Computed values

When Ti2CrPd (P4/mmm) is calculated with r²SCAN, the average local spin moment of chromium inside atom-centered spheres is 1.22 μB.